According to r2SCAN+SOC, the Ta-W-Ru-Ag compound TaWRu$_4$Ag$_2$ [C2/m] (in the TaWRu$_4$Ir$_2$ lattice) has a density of states within about 0.2 eV of the Fermi level of 0.689 states/eV per atom.

According to r2SCAN, the Sc-Ga compound ScGa$_2$ [Cmmm] has an elastic constant (C44) of 71.1 GPa, an elastic constant (C55) of 65.1 GPa and an elastic constant (C66) of 62.0 GPa.

According to r2SCAN+rVV10, YAsO$_3$ [P2$_1$/c] has a magnetic moment of 0.00 μB per atom.

At the r2SCAN level, the titanium tantalum gallium nitride Ti$_3$TaGa$_2$N$_2$ [P3m1] shows a shear modulus of 115 GPa and a Young's modulus of 286 GPa.

At the r2SCAN+rVV10 level, Sb17S27 [P1] shows a states at the Fermi level of 0.22 per eV per atom.

At the r2SCAN+rVV10 shifted to the HSE06 gap level, manganese disulfide [Pmn2$_1$] shows a refractive index at 589 nm (along a) of 3.82, a refractive index at 589 nm (along b) of 4.50 and a refractive index at 589 nm (along c) of 3.63. When MnS2 (hauerite, Pa-3) is measured, the refractive index is 2.69 (at 671 nm) and the refractive index is 2.69 (single crystal, at 671 nm, lithium light).

At the HSE06 level, the lithium dysprosium thulium telluride Li$_4$Dy$_3$TmTe$_8$ [R-3m] (remark: 4f levels left out) shows a theoretical band gap of 1.55 eV.

At the r2SCAN+rVV10 level, the cesium copper zinc telluride CsCuZnTe$_2$ [Cmme] shows an electrons per atom (filled shells, Te 5s) of 1.8, a band centre from the valence band top (filled shells, Te 5s) of -10.85 eV, an electrons per atom (filled shells, Te 5p) of 5.0 and a band centre from the valence band top (filled shells, Te 5p) of -2.14 eV.

At the r2SCAN level, the strontium rhodium germanide Sr$_2$Rh$_3$Ge [R-3m] shows a field gradient Vzz (Ge) of -6.62 ×10²¹ V/m², a field gradient's asymmetry (Ge) of 0.00, a quadrupole coupling size (Ge) of 31.4 MHz and a highest NQR line (Ge) of 5.23 MHz.

At the LDA level, Si substituting for Ge in La$_2$Ni$_4$GeP$_3$ [P-4m2] (1/4 substitution) (remark: doubtful: it includes the strain energy of another functional's geometry) shows a substitution energy of -0.39 eV.

According to r2SCAN+rVV10, a magnesium aluminate (100) [Fd-3m]/Cu$_2$HgGeS$_4$ (001) [I-42m] stack has a shortest distance across of 1.90 Å.

According to r2SCAN, the Sc-Ti-Ir compound ScTi$_2$Ir$_3$ [P4/mmm] has an interband ε2 (0.5 eV) of 60, an interband ε2 (0.75 eV) of 27, an interband ε2 (1 eV) of 18, an interband ε2 (1.25 eV) of 20, an interband ε2 (1.5 eV) of 21 and an interband ε2 (2 eV) of 35.

According to HSE06+SOC, holes in Sn6SiO8 [P63mc] has a Seebeck coefficient at 900 K (doping 1e+18 per cm³) of 784 μV/K, a Seebeck coefficient at 900 K (doping 1e+19 per cm³) of 586 μV/K, a Seebeck coefficient at 900 K (doping 1e+20 per cm³) of 387 μV/K and a Seebeck coefficient at 900 K (doping 1e+21 per cm³) of 186 μV/K.

At the PET-MAD-S 1.6 (machine-learned potential) level, the Ti-Al compound Ti$_3$Al$_5$ [Pmm2] shows a formation energy of -0.28 eV per atom.

According to r2SCAN, distrontium cerate [Pbam] (T = 600 K) has a median free path (heat carriers) of 16 nm, a median speed (heat carriers) of 2.7 km/s and a median lifetime (heat carriers) of 4.5 ps.

According to PBEsol, a (10-10) film of AgTl2VCl6 (about 12 Å thick (on the ordered crystal's own axes), with F for the outermost Cl) has a mean distance to the nearest neighbour of 2.438 Å, a height between the outermost atoms of 9.153 Å and a distance from a replaced site to the nearest atom of the rest of the film of 1.817 Å.

At the r2SCAN level, the Ti-Fe-Ni compound Ti$_4$FeNi [F-43m] shows a field gradient Vzz (Fe) of 0.98 ×10²¹ V/m², a field gradient's asymmetry (Fe) of 0.00, a field gradient Vzz (Ni) of 6.44 ×10²¹ V/m², a field gradient's asymmetry (Ni) of 0.00, a quadrupole coupling size (Ni) of 25.2 MHz and a highest NQR line (Ni) of 12.6 MHz.

At the r2SCAN level, Hf2AuAl2 [P4/mbm] shows a nearest neighbours (Au–Al) of 2.53 Å and a nearest neighbours (Hf–Al) of 2.82 Å.

At the HSE06 level, S substituting for O in O$_{66.67}$Hf$_{33.33}$ glass (remark: this method missed its lab check; a learned potential made the glass; only 2 of 6 sites gave a value) shows a standard deviation over sites of the vertical level above valence band (charge +2 to +1) of 0.30 eV.

At the r2SCAN+rVV10 level, Na3LiPu2Te6 [C2/m] shows a volume of 30.9 Å³ per atom.

At the r2SCAN level, the chromium cobalt boride Cr$_2$CoB$_2$ [P4/mbm] shows a unscreened plasma energy of free electrons of 2.91 eV, a least unscreened plasma energy over polarisations of 2.75 eV, a lowest plasmon of 12.36 eV, a sunlight absorbed by an opaque piece of 44 %, a daylight through a 10 nm film of 19 % and a width of hyperbolic range of 0.00 eV.

At the r2SCAN with HSE06 band edges level, a vacancy on the O sublattice in bismuth tantalum oxide Bi$_4$Ta$_2$O$_{11}$ [P-1] (lattice site 2i, frac. coords [0.48, 0.45, 0.69]) (remark: further charges may be stable) shows a zero phonon line (hole capture at charge 0) of 2.64 eV, a relaxation energy (hole capture at charge 0) of 0.75 eV, a mean phonon energy (hole capture at charge 0) of 36 meV, a lower bound on the Huang Rhys factor (hole capture at charge 0) of 20.9, a classical barrier to nonradiative capture (hole capture at charge 0) of 1.19 eV and an emission peak if radiative (hole capture at charge 0) of 1.89 eV.

According to OFR2, LaTiNi2Zn [I-4m2] has a density of states within about 0.2 eV of the Fermi level of 1.163 states/eV per atom.

According to r2SCAN+SOC, the Co-Ni-Rh compound Co$_2$NiRh [Pmma] has an orbital moments (spins along b, Ni) of 0.057 μB and an orbital moments (spins along a, Ni) of 0.053 μB.

According to r2SCAN+rVV10, the barium calcium lanthanum telluride Ba$_4$CaLa$_3$Te$_8$ [R-3m] has a shear modulus of 23.4 GPa, a Young's modulus of 59.4 GPa, a Poisson ratio of 0.27, a density of 5.61 g/cm³, a hydrostatic bulk modulus of 43.1 GPa and a universal anisotropy index of 2.3.

According to r2SCAN, TiIrPt6BeSi [I4mm] has a volume of 14.6 Å³ per atom.

At the r2SCAN level, the scandium tungsten nitride ScWN$_3$ [P2$_1$/m] (T = 600 K) shows a cubic forces at classical thermal displacements percent of harmonic of 18, a four phonon percent of heat carrying phonons scattering of 6 and a tunnelling percent of conductivity of 5.

According to r2SCAN, the Fe-Ir compound FeIr$_5$ [Amm2] (remark: metallic, and in good metals electrons carry most of the heat) has a bulk over shear modulus of 2.24, a longitudinal sound speed of 5.11 km/s, a transverse sound speed of 2.70 km/s, a mean sound speed of 3.02 km/s, a Debye temperature of 373 K and a minimum lattice thermal conductivity of 1.0 W/(m K).

According to r2SCAN, CoCu [R-3m] has a colour CIELAB (L*) of 87, a colour CIELAB (a*) of -1, a colour CIELAB (b*) of 6 and a colour CIELAB (C*) of 6.

According to r2SCAN, the (01-15) surface of Ba2Mg(BO3)2 [R-3m] (ending in O over 2 O, from the bulk band edges) has a surface electron affinity of -0.53 eV.

At the HSE06+SOC level, electrons in K2Sn(OH)6 [R-3] shows a highest power factor over relaxation time (300 K) of 2.7 ×10¹⁰ W/(m K² s), a highest power factor over relaxation time (600 K) of 7.6 ×10¹⁰ W/(m K² s) and a highest power factor over relaxation time (900 K) of 14 ×10¹⁰ W/(m K² s).

At the r2SCAN level, thortveitite-type copper pyroarsenate shows an electrons per atom (filled shells, O 2p) of 5.0 and a band centre from the valence band top (filled shells, O 2p) of -3.49 eV.